{"compound": "orthorhombic Ca8Pt3Au2", "space_group": "Cmmm", "method": "r2SCAN", "absorption cross section per particle volume (C_abs/V) for a small sphere immersed in water, 400 to 700 nm [μm²/μm³]": 39, "absorption cross section per particle volume (C_abs/V) for a small sphere immersed in water, 700 to 1350 nm [μm²/μm³]": 5.3}